DFT results

We ran DFT-r2SCAN on the copper tantalum fluoride CuTaF8 in C2/m, monoclinic and found that its unit cell volume is 263.0 Å³, its number of formula units Z is 2 and its volume per atom is 13.15 Å³.
We ran DFT-r2SCAN on bcc Rb and found that its unit cell volume is 189.8 Å³ and its number of atoms in the cell is 2.
We ran DFT-PBEsol on MnFe2Ni in I4/mmm (remark: doubtful) and found that its unit cell volume (Z = 2) is 85.33 Å³ and its volume per atom is 10.67 Å³.
We ran DFT-r2SCAN on HfMo2 intermetallic in Fd-3m, cubic and found that its unit cell volume is 430.6 Å³, its number of atoms in the cell is 24 and its volume per atom is 17.94 Å³.